First-principles data

## DyFe₄Si₂ [Pnnm]
r2SCAN results
field gradient Vzz (Si): 0.90 ×10²¹ V/m²
field gradient's asymmetry (Si): 0.64

## MgPd9Al2 [P4/mmm]
r2SCAN results
field gradient Vzz (Mg): 0.20 ×10²¹ V/m²
field gradient's asymmetry (Mg): 0.00
quadrupole coupling size (Mg): 0.955 MHz
highest NQR line (Mg): 0.287 MHz
field gradient Vzz (Al): -0.17 ×10²¹ V/m²
field gradient's asymmetry (Al): 0.00

## Ta₄Ir₅Al [Pmmm]
r2SCAN results
field gradient Vzz (Al): 1.45 ×10²¹ V/m²
field gradient's asymmetry (Al): 0.77
quadrupole coupling size (Al): 5.14 MHz
highest NQR line (Al): 1.41 MHz

## Zr₆RhAu [Pm-3]
r2SCAN results
field gradient Vzz (Zr): 14.0 ×10²¹ V/m²
field gradient's asymmetry (Zr): 0.16
quadrupole coupling size (Zr): 59.6 MHz
highest NQR line (Zr): 17.8 MHz
field gradient Vzz (Rh): 0.00 ×10²¹ V/m²
field gradient Vzz (Au): 0.00 ×10²¹ V/m²

## La₃ZnSi₂ [Pnma]
r2SCAN results
field gradient Vzz (Zn): 1.95 ×10²¹ V/m²
field gradient's asymmetry (Zn): 0.18
quadrupole coupling size (Zn): 5.77 MHz
highest NQR line (Zn): 1.72 MHz

## Zr₂Cu₅Al [Pbam]
r2SCAN results
field gradient Vzz (Zr): -2.12 ×10²¹ V/m²
field gradient's asymmetry (Zr): 0.47
quadrupole coupling size (Zr): 9.03 MHz
highest NQR line (Zr): 2.61 MHz
field gradient Vzz (Al): 2.31 ×10²¹ V/m²
field gradient's asymmetry (Al): 0.29

## Mg₂PdPt₃Si₄ [P-4m2]
r2SCAN results
field gradient Vzz (Mg): 0.56 ×10²¹ V/m²
field gradient's asymmetry (Mg): 0.00
quadrupole coupling size (Mg): 2.69 MHz
highest NQR line (Mg): 0.807 MHz
field gradient Vzz (Pd): 2.50 ×10²¹ V/m²
field gradient's asymmetry (Pd): 0.00

## Sr6P2NS [P21/c]
r2SCAN+rVV10 results
field gradient Vzz (S): -2.43 ×10²¹ V/m²
field gradient's asymmetry (S): 0.89
quadrupole coupling size (S): 4.08 MHz
highest NQR line (S): 2.29 MHz

## HfFeSi2 [Pnma]
r2SCAN results
field gradient Vzz (Hf): -14.9 ×10²¹ V/m²
field gradient's asymmetry (Hf): 0.15
quadrupole coupling size (Hf): 1212 MHz
highest NQR line (Hf): 259 MHz
field gradient Vzz (Fe): -2.81 ×10²¹ V/m²
field gradient's asymmetry (Fe): 0.86

## RaBPO₅ [P3₂21]
r2SCAN results
field gradient Vzz (P): 5.46 ×10²¹ V/m²
field gradient's asymmetry (P): 0.96

## AgRuO₃ [R-3c]
r2SCAN results
field gradient Vzz (Ag): 0.70 ×10²¹ V/m²
field gradient's asymmetry (Ag): 0.00
field gradient Vzz (Ru): 5.79 ×10²¹ V/m²
field gradient's asymmetry (Ru): 0.00
quadrupole coupling size (Ru): 64.4 MHz
highest NQR line (Ru): 19.3 MHz

## GdCrON [Pca2₁]
r2SCAN results
field gradient Vzz (Gd): 12.3 ×10²¹ V/m²
field gradient's asymmetry (Gd): 0.79
quadrupole coupling size (Gd): 377 MHz
highest NQR line (Gd): 207 MHz
field gradient Vzz (Cr): -3.21 ×10²¹ V/m²
field gradient's asymmetry (Cr): 0.27

## RbIn₃Cr₂O₈(OH)₆ [R-3m]
r2SCAN results
field gradient Vzz (H): 3.93 ×10²¹ V/m²
field gradient's asymmetry (H): 0.08
quadrupole coupling size (H): 0.271 MHz
highest NQR line (H): 0.209 MHz

## Ti3RhIr2 [P4/mmm]
r2SCAN results
field gradient Vzz (Rh): 5.98 ×10²¹ V/m²
field gradient's asymmetry (Rh): 0.00

## AgAu₇Ga₃ [C2/m]
r2SCAN results
field gradient Vzz (Ag): 6.53 ×10²¹ V/m²
field gradient's asymmetry (Ag): 0.94

## AcAg₂Ge₂ [I4/mmm]
r2SCAN results
field gradient Vzz (Ac): 6.75 ×10²¹ V/m²
field gradient's asymmetry (Ac): 0.00
field gradient Vzz (Ag): -3.24 ×10²¹ V/m²
field gradient's asymmetry (Ag): 0.00
field gradient Vzz (Ge): 6.64 ×10²¹ V/m²
field gradient's asymmetry (Ge): 0.00

## Rh₂In₂Ga [P4/mbm]
r2SCAN results
field gradient Vzz (Ga): 15.1 ×10²¹ V/m²
field gradient's asymmetry (Ga): 0.00
quadrupole coupling size (Ga): 62.4 MHz
highest NQR line (Ga): 31.2 MHz

## LaMgPd2Al [P4/nmm]
r2SCAN results
field gradient Vzz (La): 3.24 ×10²¹ V/m²
field gradient's asymmetry (La): 0.00
quadrupole coupling size (La): 16.1 MHz
highest NQR line (La): 3.45 MHz
field gradient Vzz (Mg): 0.20 ×10²¹ V/m²
field gradient's asymmetry (Mg): 0.00

## Ba6Sr8Ca [R-3]
r2SCAN results
field gradient Vzz (Ba): 3.21 ×10²¹ V/m²
field gradient's asymmetry (Ba): 0.58
quadrupole coupling size (Ba): 18.3 MHz
highest NQR line (Ba): 9.66 MHz
field gradient Vzz (Ca): -0.27 ×10²¹ V/m²
field gradient's asymmetry (Ca): 0.00

## Ni₆ZnGa [P4/mmm]
r2SCAN results
field gradient Vzz (Zn): 0.30 ×10²¹ V/m²
field gradient's asymmetry (Zn): 0.00
quadrupole coupling size (Zn): 0.875 MHz
highest NQR line (Zn): 0.263 MHz
field gradient Vzz (Ga): -0.28 ×10²¹ V/m²
field gradient's asymmetry (Ga): 0.00

## Nb2Cr3B4 [P21/c]
r2SCAN results
field gradient Vzz (Nb): 4.40 ×10²¹ V/m²
field gradient's asymmetry (Nb): 0.23
quadrupole coupling size (Nb): 34.0 MHz
highest NQR line (Nb): 5.65 MHz

## La₂Ge₃Si [Imm2]
r2SCAN results
field gradient Vzz (Si): -3.40 ×10²¹ V/m²
field gradient's asymmetry (Si): 0.17

## YRhBi₂ [I4/mmm]
r2SCAN+rVV10 results
field gradient Vzz (Y): -1.70 ×10²¹ V/m²
field gradient's asymmetry (Y): 0.00
field gradient Vzz (Rh): -1.67 ×10²¹ V/m²
field gradient's asymmetry (Rh): 0.00

## Zr₂NiAl₈ [P4/mmm]
r2SCAN results
field gradient Vzz (Zr): -1.31 ×10²¹ V/m²
field gradient's asymmetry (Zr): 0.00
quadrupole coupling size (Zr): 5.57 MHz
highest NQR line (Zr): 1.67 MHz
field gradient Vzz (Ni): 2.16 ×10²¹ V/m²
field gradient's asymmetry (Ni): 0.00